Calculated properties

Crystal; Space group; Method; Heat capacity at constant pressure at 300 K by PBEsol [J/(mol K)]
NbOs3; P6_3/mmc; PBEsol, quasi-harmonic to first order, at constant pressure; 100.0
B2Ga2O7Sr; Cmcm; PBEsol, quasi-harmonic to first order, at constant pressure; 200